Computed values

According to r²SCAN+rVV10, amorphous Si70B23Ca7 oxynitride with 19% N (remark: a learned potential made the glass; the cells have voids) has an electronic dielectric constant εel of 2.50 and an εs of 5.23.
At the r²SCAN+rVV10 level, amorphous Al2O3-TiO2-HfO2 (molar ratio 41.8:41.1:17) (remark: a learned potential made the glass) shows an electronic dielectric constant εel of 3.77 and an εs of 15.0.
At the r²SCAN+rVV10 level, amorphous TiO2-HfO2 (35 mol% HfO2, balance TiO2) (remark: a learned potential made the glass) shows an electronic dielectric constant εel of 5.14 and an εs of 24.5.
According to r²SCAN+rVV10, amorphous Hf79La21 oxide (remark: a learned potential made the glass) has an electronic dielectric constant εel of 4.29 and an εs of 20.4.